rhombohedral ordered Sr<sub>0.25</sub>Ca<sub>0.75</sub>CO<sub>3</sub> (space group R32, No. 155)
functional: DFT-r2SCAN
mean electronic permittivity: 2.58

orthorhombic Nb<sub>2</sub>O<sub>15</sub>Ti<sub>2</sub>Y<sub>4</sub> (space group Imm2, No. 44)
functional: DFT-r2SCAN
mean electronic permittivity: 5.46